First-principles data

tetragonal MnGe4Te5 (I4) / N12 (remark: not the ground state) / volume of the conventional unit cell (Z = 2) 505.1 Å³
tetragonal BeReP (I4mm) / r²SCAN / cell volume V (Z = 2) 67.74 Å³
tetragonal GaIr4Fe2Li (I41/amd) / r²SCAN / unit-cell volume 421.1 Å³ / number of formula units Z 4 / volume per atom 13.16 Å³
Ba3GeS2O3 (R3m) / mBEEF / cell volume (hexagonal axes) 664.7 Å³ / number of atoms in the cell 27
CsRbPtCl3Br3 (R3m) / LDA / volume of the conventional unit cell (hexagonal axes, 27 atoms) 745.4 Å³
monoclinic V7Ga8SbO24 (C2/m) / r²SCAN+U / cell volume (Z = 2) 845.6 Å³
Hg6SeTe5 (P3m1) / GGA-PBEsol / unit-cell volume (12 atoms) 403.7 Å³
orthorhombic Sm3Li4Ge4 (Immm) / GGA-PBE / unit-cell volume 434.9 Å³ / number of formula units Z 2
cubic Al3BN4 (P-43m) / LDA / unit cell volume 71.70 Å³ / number of formula units Z 1
hexagonal MoPI (P63mc) / rev-vdW-DF2 / volume of the conventional unit cell 124.4 Å³ / number of atoms in the cell 6
PtSSe (Pmn21) / rVV10 / cell volume V (12 atoms) 255.2 Å³
tetragonal ZrRb2Br6 (I4/m) / PET-OMat-S (machine-learned potential) / cell volume (18 atoms) 676.3 Å³
monoclinic FeCaF6 (Cc) / r²SCAN+U / volume of the conventional unit cell (Z = 4) 441.3 Å³ / volume per atom 13.79 Å³
tetragonal Na5HCl4 (I4/mmm) / WC / cell volume V 425.1 Å³ / number of formula units Z 2
monoclinic CoZr2Sb (P21/m) / optPBE-vdW / unit-cell volume (8 atoms) 161.0 Å³
trigonal Sn2S3Se (P3m1) / r²SCAN+D3(BJ) / volume of the unit cell 142.8 Å³ / number of formula units Z 1 / volume per atom 23.79 Å³
tetragonal VMoSi (P4/nmm) / OFR2 / cell volume V (6 atoms) 82.08 Å³
cubic ZnIr2Hf (Fm-3m) / GGA-PBE / conventional cell volume 252.3 Å³ / number of formula units Z 4
1T-ZrS2 / optB86b-vdW / unit cell volume (Z = 1) 67.38 Å³
orthorhombic Hg4P2Se3 (P2221) / r²SCAN / unit cell volume 483.1 Å³ / number of atoms in the cell 18
orthorhombic PbPt2Sc (Cmcm) / MACE-MPA-0 (machine-learned potential) / volume of the unit cell (16 atoms) 323.2 Å³
tetragonal Nb5Ta2Ti (I4/mmm) / GGA-PBEsol / volume of the unit cell (16 atoms) 278.2 Å³
tetragonal SnLaNaO4 (P4/nmm) / r²SCAN+D3(BJ) / cell volume V (14 atoms) 201.7 Å³ / volume per atom 14.41 Å³
hexagonal InTi2 (P63/mmc) / HISS / volume of the unit cell 108.4 Å³ / number of formula units Z 2 / volume per atom 18.07 Å³
trigonal NiSn2F6 (P-3) / rVV10 / unit cell volume 123.0 Å³ / number of atoms in the cell 9 / volume per atom 13.67 Å³
orthorhombic ZnBaLi4 (Cmcm) / r²SCAN / volume of the unit cell (Z = 4) 624.2 Å³
hexagonal Ni6ZrHf (P63/mmc) / GGA-PBEsol / unit cell volume 200.3 Å³ / number of formula units Z 2 / volume per atom 12.52 Å³
orthorhombic PdTe2 (Pnnm) / GGA-PBEsol / cell volume 149.5 Å³ / number of formula units Z 2
In7Ge3 (P-3m1) / r²SCAN / conventional cell volume 2108 Å³ / number of atoms in the cell 80
tetragonal ordered Hf0.5Zr0.5VO4 (P422) / PET-OMat-S (machine-learned potential) / unit cell volume (12 atoms) 127.6 Å³
tetragonal PtPdTm2As2 (P-4m2) / GGA-PBEsol / unit cell volume 125.0 Å³ / number of atoms in the cell 6
Sn2Bi2STe4 (R3m) / rVV10 / volume of the conventional unit cell (hexagonal axes) 919.5 Å³ / number of atoms in the cell 27